DFT results

Ru2AlSn (space group P4/mmm, #123)
functional: r2SCAN
cell volume (4 atoms): 59.12 Å³

MgNb2Ir3 (space group P4/mmm, #123)
functional: PBEsol
cell volume: 92.35 Å³
number of atoms in the cell: 6
volume per atom: 15.39 Å³

BiInO3 (space group Pna21)
functional: PBEsol
unit cell volume: 279.7 Å³
number of atoms in the cell: 20
volume per atom: 13.98 Å³

Sr3ZnO4 (space group I-42m, #121)
functional: PBEsol
volume of the conventional unit cell: 259.8 Å³
number of atoms in the cell: 16

KBa2Ag6 (space group P6/mmm, #191)
functional: r2SCAN
volume of the conventional unit cell (Z = 1): 267.3 Å³

RuNi (space group P4/nmm)
functional: PET-OMat-S (machine-learned potential)
unit cell volume: 49.56 Å³
number of atoms in the cell: 4

LiAlPtSn (space group F-43m, #216)
functional: MACE-MPA-0 (machine-learned potential)
cell volume (Z = 4): 265.6 Å³

ZrCoBi (space group F-43m)
functional: PET-OMat-S (machine-learned potential)
conventional cell volume: 241.7 Å³
number of formula units Z: 4

Cu3Pt3Te8 (space group R-3m, #166)
functional: r2SCAN+rVV10
volume of the unit cell (hexagonal axes, Z = 3): 1025 Å³

HfV2N3 (space group P-6m2, #187)
functional: HSE12s
volume of the conventional unit cell: 111.6 Å³
number of atoms in the cell: 12
volume per atom: 9.297 Å³

hexagonal niobium diboride
functional: r2SCAN
unit cell volume: 28.03 Å³
number of atoms in the cell: 3

Ag2HgSiSe4 (space group I-42m, #121)
functional: vdW-DF-cx
cell volume V (Z = 2): 408.3 Å³

W15Mo16Fe (space group F-43m, #216)
functional: PBEsol
cell volume: 1971 Å³
number of atoms in the cell: 128

BiSbScFeO6 (space group R3)
functional: SevenNet-0 (machine-learned potential)
unit cell volume (hexagonal axes, 30 atoms): 412.2 Å³

yttrium nitride (YN) (space group P63/mmc, #194)
functional: PET-MAD-S 1.6 (machine-learned potential)
unit cell volume: 68.68 Å³
number of atoms in the cell: 4

alpha-hafnium molybdate
functional: r2SCAN+U
volume of the unit cell: 1066 Å³
number of atoms in the cell: 66
volume per atom: 16.15 Å³

Yb2PdPt5 (space group I4/mmm, #139)
functional: r2SCAN
unit cell volume (Z = 2): 270.0 Å³

Rh2AgSn2 (space group P4/mbm, #127)
functional: r2SCAN+D3(BJ)-ATM
cell volume (10 atoms): 174.6 Å³

potassium hexachloropalladate(IV) (K2PdCl6) (space group I4/m, #87)
functional: PBE
cell volume: 498.8 Å³
number of atoms in the cell: 18
volume per atom: 27.71 Å³

Nb4Se7S (space group P3m1, #156)
functional: r2SCAN+D3(BJ)
unit-cell volume: 259.6 Å³
number of formula units Z: 1

LiCa2NTe (space group P4/mmm)
functional: r2SCAN
unit-cell volume (5 atoms): 102.0 Å³

ThGa2 (space group P6/mmm, #191)
functional: r2SCAN+rVV10
unit cell volume: 65.85 Å³
number of formula units Z: 1
volume per atom: 21.95 Å³

Mg4Rh7P6 (space group Im-3m, #229)
functional: r2SCAN
unit cell volume: 483.5 Å³
number of atoms in the cell: 34

Hf3In2Al (space group P4/mmm)
functional: HSE06
volume of the conventional unit cell: 123.6 Å³
number of atoms in the cell: 6